Simulation summary

At the DFT-HSE06 level, Ge on Ga's site next to interstitial O in beta-Ga2O3 (C2/m) shows an association energy (energy cost of separating the pair) for Ge$_\text{Ga}^{+}$ + O$_\text{i}^{+}$ → (Ge$_\text{Ga}$–O$_\text{i}$)$^{2+}$ of -0.61 eV, an association energy (energy cost of separating the pair) for Ge$_\text{Ga}^{+}$ + O$_\text{i}^{0}$ → (Ge$_\text{Ga}$–O$_\text{i}$)$^{+}$ of -0.01 eV and an association energy (energy cost of separating the pair) for Ge$_\text{Ga}^{+}$ + O$_\text{i}^{2-}$ → (Ge$_\text{Ga}$–O$_\text{i}$)$^{-}$ of 1.20 eV.

According to DFT-HSE06, the Sn–Ca complex (Sn$_\text{Ga}$–Ca$_\text{Ga}$) in wurtzite gallium mononitride (P6$_3$mc) has an association energy (energy cost of separating the pair) for Ca$_\text{Ga}^{0}$ + Sn$_\text{Ga}^{+}$ → (Ca$_\text{Ga}$–Sn$_\text{Ga}$)$^{+}$ of 0.18 eV and an association energy (energy cost of separating the pair) for Ca$_\text{Ga}^{-}$ + Sn$_\text{Ga}^{+}$ → (Ca$_\text{Ga}$–Sn$_\text{Ga}$)$^{0}$ of 0.44 eV.

According to DFT-r2SCAN, the vacancy–Al complex (v$_\text{O}$–Al$_\text{Hf}$) in o-hafnium(IV) oxide (Pca2$_1$) has an association energy (energy cost of separating the pair) for Al$_\text{Hf}^{0}$ + v$_\text{O}^{2+}$ → (Al$_\text{Hf}$–v$_\text{O}$)$^{2+}$ of 0.90 eV, an association energy (energy cost of separating the pair) for Al$_\text{Hf}^{-}$ + v$_\text{O}^{2+}$ → (Al$_\text{Hf}$–v$_\text{O}$)$^{+}$ of 1.19 eV, an association energy (energy cost of separating the pair) for Al$_\text{Hf}^{-}$ + v$_\text{O}^{+}$ → (Al$_\text{Hf}$–v$_\text{O}$)$^{0}$ of 0.89 eV, an association energy (energy cost of separating the pair) for Al$_\text{Hf}^{-}$ + v$_\text{O}^{0}$ → (Al$_\text{Hf}$–v$_\text{O}$)$^{-}$ of 0.34 eV and an association energy (energy cost of separating the pair) for Al$_\text{Hf}^{-}$ + v$_\text{O}^{2-}$ → (Al$_\text{Hf}$–v$_\text{O}$)$^{3-}$ of -0.31 eV.

According to DFT-r2SCAN, the vacancy–vacancy complex (v$_\text{Zr}$–v$_\text{O}$) in monoclinic zirconium(IV) oxide (P2$_1$/c) (remark: the host may rearrange around v_O–v_Zr(+1); the host may rearrange around v_Zr(-1); v_Zr can rearrange into a lower defect) has an association energy (energy cost of separating the pair) for v$_\text{O}^{2+}$ + v$_\text{Zr}^{-}$ → (v$_\text{O}$–v$_\text{Zr}$)$^{+}$ of 1.78 eV.

At the DFT-HSE06 level, the S–B complex (S$_\text{As}$–B$_\text{Ga}$) in zinc-blende gallium monoarsenide shows an association energy (energy cost of separating the pair) for B$_\text{Ga}^{0}$ + S$_\text{As}^{+}$ → (B$_\text{Ga}$–S$_\text{As}$)$^{+}$ of -0.38 eV and an association energy (energy cost of separating the pair) for B$_\text{Ga}^{0}$ + S$_\text{As}^{+}$ + e⁻ → (B$_\text{Ga}$–S$_\text{As}$)$^{0}$ of -0.22 eV.

According to DFT-HSE06, the H–H complex (H$_\text{i}$–H$_\text{i}$) in sphalerite zinc monoselenide has an association energy (energy cost of separating the pair) for p-type limit, E$_F$ = E$_v$ of -0.40 eV, an association energy (energy cost of separating the pair) for E$_F$ = E$_v$ + E$_g$/2 of 1.67 eV, an association energy (energy cost of separating the pair) for n-type limit, E$_F$ = E$_c$ of 1.28 eV and an association energy (energy cost of separating the pair) for neutral pair from neutral constituents of 3.71 eV.

According to DFT-HSE06, the vacancy–La complex (v$_\text{F}$–La$_\text{Ca}$) in calcium difluoride (CaF$_2$) (Fm-3m) has an association energy (energy cost of separating the pair) for La$_\text{Ca}^{+}$ + v$_\text{F}^{0}$ → (La$_\text{Ca}$–v$_\text{F}$)$^{+}$ of 0.11 eV, an association energy (energy cost of separating the pair) for La$_\text{Ca}^{+}$ + v$_\text{F}^{-}$ → (La$_\text{Ca}$–v$_\text{F}$)$^{0}$ of 0.96 eV and an association energy (energy cost of separating the pair) for La$_\text{Ca}^{0}$ + v$_\text{F}^{-}$ → (La$_\text{Ca}$–v$_\text{F}$)$^{-}$ of 0.65 eV.

At the DFT-r2SCAN level, Al on Hf's site next to W on Hf's site in HfZrO4 (Pc) (an ordered alloy) shows an association energy (energy cost of separating the pair) for Al$_\text{Hf}^{0}$ + W$_\text{Hf}^{2+}$ → (Al$_\text{Hf}$–W$_\text{Hf}$)$^{2+}$ of 0.49 eV, an association energy (energy cost of separating the pair) for Al$_\text{Hf}^{-}$ + W$_\text{Hf}^{2+}$ → (Al$_\text{Hf}$–W$_\text{Hf}$)$^{+}$ of 0.73 eV, an association energy (energy cost of separating the pair) for Al$_\text{Hf}^{-}$ + W$_\text{Hf}^{+}$ → (Al$_\text{Hf}$–W$_\text{Hf}$)$^{0}$ of 0.45 eV, an association energy (energy cost of separating the pair) for Al$_\text{Hf}^{-}$ + W$_\text{Hf}^{0}$ → (Al$_\text{Hf}$–W$_\text{Hf}$)$^{-}$ of 0.05 eV and an association energy (energy cost of separating the pair) for Al$_\text{Hf}^{-}$ + W$_\text{Hf}^{-}$ → (Al$_\text{Hf}$–W$_\text{Hf}$)$^{2-}$ of 0.09 eV.

According to DFT-HSE06, the H–F complex (H$_\text{i}$–F$_\text{O}$) in sinoite (disilicon dinitride oxide) (remark: the host may rearrange around F_O–H_i(0)) has an association energy (energy cost of separating the pair) for E$_F$ = E$_v$ + E$_g$/2 of 1.84 eV.

According to DFT-HSE06, the P–P complex (P$_\text{Si}$–P$_\text{Si}$) in alpha-quartz silicon(IV) oxide (P3$_2$21) has an association energy (energy cost of separating the pair) for p-type limit, E$_F$ = E$_v$ of -1.32 eV and an association energy (energy cost of separating the pair) for E$_F$ = E$_v$ + E$_g$/2 of -1.32 eV.

At the PBE0 level, the N–Li complex (N$_\text{O}$–Li$_\text{Zn}$) in indium gallium zinc oxide (InGaZnO$_4$) (P2/m) (an ordered alloy) (remark: the host may rearrange around Li_Zn–N_O(+6); Li_Zn–N_O(+6) may not be converged; N_O(+5) may not be converged) shows an association energy (energy cost of separating the pair) for Li$_\text{Zn}^{+}$ + N$_\text{O}^{5+}$ → (Li$_\text{Zn}$–N$_\text{O}$)$^{6+}$ of 1.23 eV.

According to DFT-r2SCAN, the C–Ti complex (C$_\text{i}$–Ti$_\text{Si}$) in 4H-carborundum has an association energy (energy cost of separating the pair) for Ti$_\text{Si}^{0}$ + C$_\text{i}^{2+}$ → (Ti$_\text{Si}$–C$_\text{i}$)$^{2+}$ of 0.89 eV, an association energy (energy cost of separating the pair) for Ti$_\text{Si}^{0}$ + C$_\text{i}^{0}$ → (Ti$_\text{Si}$–C$_\text{i}$)$^{0}$ of 1.33 eV, an association energy (energy cost of separating the pair) for Ti$_\text{Si}^{0}$ + C$_\text{i}^{-}$ → (Ti$_\text{Si}$–C$_\text{i}$)$^{-}$ of 1.67 eV and an association energy (energy cost of separating the pair) for Ti$_\text{Si}^{0}$ + C$_\text{i}^{2-}$ → (Ti$_\text{Si}$–C$_\text{i}$)$^{2-}$ of 1.75 eV.

According to PBE0, the vacancy–W complex (v$_\text{In}$–W$_\text{In}$) in bixbyite diindium trioxide (Ia-3) has an association energy (energy cost of separating the pair) for W$_\text{In}^{3+}$ + v$_\text{In}^{3-}$ → (W$_\text{In}$–v$_\text{In}$)$^{0}$ of 3.89 eV.

According to DFT-HSE06, the Hf–F complex (Hf$_\text{Y}$–F$_\text{O}$) in cubic yttrium sesquioxide (Ia-3) has an association energy (energy cost of separating the pair) for Fermi level at the host's own trapped hole's level of -0.42 eV, an association energy (energy cost of separating the pair) for E$_F$ = E$_v$ + E$_g$/2 of -0.42 eV, an association energy (energy cost of separating the pair) for n-type limit, E$_F$ = E$_c$ of 0.15 eV and an association energy (energy cost of separating the pair) for neutral pair from neutral constituents of 0.54 eV.

At the PBE0 level, Li on Be's site next to a vacancy of Be in wurtzite BeO (P63mc) (remark: Li_Be–v_Be(+2) can rearrange into a lower defect; the host may rearrange around Li_Be–v_Be(+2); Li_Be–v_Be can rearrange into a lower defect) shows an association energy (energy cost of separating the pair) for Li$_\text{Be}^{+}$ + v$_\text{Be}^{+}$ → (Li$_\text{Be}$–v$_\text{Be}$)$^{2+}$ of 0.27 eV.

At the PBE0 level, the Si–Hf complex (Si$_\text{Al}$–Hf$_\text{Al}$) in wurtzite aluminium nitride (remark: the host may rearrange around Hf_Al–Si_Al(-2)) shows an association energy (energy cost of separating the pair) for Hf$_\text{Al}^{-}$ + Si$_\text{Al}^{-}$ → (Hf$_\text{Al}$–Si$_\text{Al}$)$^{2-}$ of 1.66 eV.

According to DFT-HSE06, Zn on Ga's site next to a vacancy of Ga in zinc-blende GaP (F-43m) (remark: Zn_Ga–v_Ga can rearrange into a lower defect; v_Ga can rearrange into a lower defect) has an association energy (energy cost of separating the pair) for Zn$_\text{Ga}^{-}$ + v$_\text{Ga}^{2-}$ → (Zn$_\text{Ga}$–v$_\text{Ga}$)$^{3-}$ of -0.41 eV and an association energy (energy cost of separating the pair) for Zn$_\text{Ga}^{-}$ + v$_\text{Ga}^{3-}$ → (Zn$_\text{Ga}$–v$_\text{Ga}$)$^{4-}$ of -1.01 eV.

At the DFT-HSE06 level, Te on As's site next to interstitial H in CuAu-I ordered InGaAs2 (P-4m2) (an ordered alloy) shows an association energy (energy cost of separating the pair) for Te$_\text{As}^{+}$ + H$_\text{i}^{+}$ → (Te$_\text{As}$–H$_\text{i}$)$^{2+}$ of -0.38 eV.

At the DFT-HSE06 level, the vacancy–Ga complex (v$_\text{Si}$–Ga$_\text{Si}$) in c-elemental silicon (remark: the host may rearrange around v_Si(-2)) shows an association energy (energy cost of separating the pair) for n-type limit, E$_F$ = E$_c$ of 0.37 eV.

According to DFT-HSE06, the vacancy–S complex (v$_\text{Ge}$–S$_\text{Ge}$) in germanium-I has an association energy (energy cost of separating the pair) for S$_\text{Ge}^{2+}$ + v$_\text{Ge}^{-}$ → (S$_\text{Ge}$–v$_\text{Ge}$)$^{+}$ of 1.97 eV, an association energy (energy cost of separating the pair) for S$_\text{Ge}^{+}$ + v$_\text{Ge}^{-}$ → (S$_\text{Ge}$–v$_\text{Ge}$)$^{0}$ of 2.25 eV, an association energy (energy cost of separating the pair) for S$_\text{Ge}^{+}$ + v$_\text{Ge}^{2-}$ → (S$_\text{Ge}$–v$_\text{Ge}$)$^{-}$ of 2.31 eV and an association energy (energy cost of separating the pair) for S$_\text{Ge}^{0}$ + v$_\text{Ge}^{2-}$ → (S$_\text{Ge}$–v$_\text{Ge}$)$^{2-}$ of 2.29 eV.

According to PBE0, Ge on La's site next to a vacancy of La in hexagonal La2O3 (P-3m1) (remark: some electrons of Ge_La–v_La(-6) may be the host's own; Ge_La–v_La(-6) may not be converged; Ge_La–v_La can rearrange into a lower defect; the host may rearrange around Ge_La–v_La(-6)) has an association energy (energy cost of separating the pair) for Ge$_\text{La}^{3-}$ + v$_\text{La}^{3-}$ → (Ge$_\text{La}$–v$_\text{La}$)$^{6-}$ of -0.72 eV.

According to DFT-r2SCAN, Na on Zn's site next to a vacancy of Zn in wurtzite ZnO (P63mc) (remark: a level of Na_Zn may be missing) has an association energy (energy cost of separating the pair) for Na$_\text{Zn}^{-}$ + v$_\text{Zn}^{-}$ → (Na$_\text{Zn}$–v$_\text{Zn}$)$^{2-}$ of -0.40 eV and an association energy (energy cost of separating the pair) for Na$_\text{Zn}^{-}$ + v$_\text{Zn}^{2-}$ → (Na$_\text{Zn}$–v$_\text{Zn}$)$^{3-}$ of -0.77 eV.

According to DFT-HSE06, the vacancy–Al complex (v$_\text{Zn}$–Al$_\text{Zn}$) in cubic zinc monosulfide (remark: the host may rearrange around Al_Zn–v_Zn(+1); the host may rearrange around v_Zn(+1)) has an association energy (energy cost of separating the pair) for p-type limit, E$_F$ = E$_v$ of 0.18 eV.

At the DFT-r2SCAN level, the vacancy–F complex (v$_\text{Ti}$–F$_\text{O}$) in anatase (titanium(IV) oxide) (remark: the host may rearrange around F_O–v_Ti(+1); the host may rearrange around v_Ti(0)) shows an association energy (energy cost of separating the pair) for F$_\text{O}^{+}$ + v$_\text{Ti}^{0}$ → (F$_\text{O}$–v$_\text{Ti}$)$^{+}$ of 0.47 eV.

According to DFT-HSE06, the O–O complex (O$_\text{As}$–O$_\text{As}$) in zinc-blende aluminium arsenide (F-43m) (remark: the host may rearrange around O_As–O_As(0)) has an association energy (energy cost of separating the pair) for E$_F$ = E$_v$ + E$_g$/2 of 0.95 eV and an association energy (energy cost of separating the pair) for neutral pair from neutral constituents of 1.71 eV.

At the DFT-HSE06 level, the O–O complex (O$_\text{S}$–O$_\text{S}$) in 2H-tungsten(IV) sulfide shows an association energy (energy cost of separating the pair) for O$_\text{S}^{0}$ + O$_\text{S}^{0}$ → (O$_\text{S}$–O$_\text{S}$)$^{0}$ of 0.22 eV.

According to DFT-HSE06, the Sn–Be complex (Sn$_\text{In}$–Be$_\text{In}$) in ZB indium monophosphide has an association energy (energy cost of separating the pair) for p-type limit, E$_F$ = E$_v$ of 0.28 eV, an association energy (energy cost of separating the pair) for E$_F$ = E$_v$ + E$_g$/2 of 0.28 eV, an association energy (energy cost of separating the pair) for n-type limit, E$_F$ = E$_c$ of 0.28 eV and an association energy (energy cost of separating the pair) for neutral pair from neutral constituents of 1.63 eV.

At the DFT-HSE06 level, the O–Nb complex (O$_\text{S}$–Nb$_\text{Mo}$) in 2H-moly disulfide (P6$_3$/mmc) shows an association energy (energy cost of separating the pair) for p-type limit, E$_F$ = E$_v$ of 0.24 eV, an association energy (energy cost of separating the pair) for E$_F$ = E$_v$ + E$_g$/2 of 0.24 eV, an association energy (energy cost of separating the pair) for n-type limit, E$_F$ = E$_c$ of 0.24 eV and an association energy (energy cost of separating the pair) for neutral pair from neutral constituents of 0.24 eV.

At the DFT-HSE06 level, a vacancy of O next to interstitial H in cubic Sc2O3 (Ia-3) shows an association energy (energy cost of separating the pair) for v$_\text{O}^{2+}$ + H$_\text{i}^{+}$ → (v$_\text{O}$–H$_\text{i}$)$^{3+}$ of -0.35 eV and an association energy (energy cost of separating the pair) for v$_\text{O}^{0}$ + H$_\text{i}^{-}$ → (v$_\text{O}$–H$_\text{i}$)$^{-}$ of 0.25 eV.

At the PBE0 level, the Y–Hf complex (Y$_\text{Ge}$–Hf$_\text{Ge}$) in quartz-type germanium(IV) oxide (remark: the host may rearrange around Hf_Ge–Y_Ge(+1); a lower state of Hf_Ge–Y_Ge(+1) may be missing; Y_Ge can rearrange into a lower defect; the host may rearrange around Y_Ge(+1)) shows an association energy (energy cost of separating the pair) for Hf$_\text{Ge}^{0}$ + Y$_\text{Ge}^{+}$ → (Hf$_\text{Ge}$–Y$_\text{Ge}$)$^{+}$ of 0.39 eV.

At the DFT-r2SCAN level, the F–Sn complex (F$_\text{i}$–Sn$_\text{Ge}$) in zinc-blende Si$_{0.5}$Ge$_{0.5}$ (an ordered alloy) (remark: Sn_Ge(0) can rearrange into a lower defect; F_i can rearrange into a lower defect) shows an association energy (energy cost of separating the pair) for Sn$_\text{Ge}^{0}$ + F$_\text{i}^{-}$ → (Sn$_\text{Ge}$–F$_\text{i}$)$^{-}$ of 0.05 eV.

According to PBE0, the H–H complex (H$_\text{i}$–H$_\text{i}$) in c-boron nitride has an association energy (energy cost of separating the pair) for H$_\text{i}^{+}$ + H$_\text{i}^{+}$ → (H$_\text{i}$–H$_\text{i}$)$^{2+}$ of -0.39 eV and an association energy (energy cost of separating the pair) for H$_\text{i}^{0}$ + H$_\text{i}^{0}$ → (H$_\text{i}$–H$_\text{i}$)$^{0}$ of 3.58 eV.